DFT results

cubic FrPaTe3 (francium protactinium telluride) in No. 221 by r2SCAN+rVV10 → cell volume V (5 atoms) 207.8 Å³
BaCuPTe4 in I-4 by PBEsol+D3(BJ) (remark: doubtful: it relaxed to a cell whose proportions differ from the given one's by over 8%) → volume of the unit cell 457.5 Å³, number of formula units Z 2, volume per atom 32.68 Å³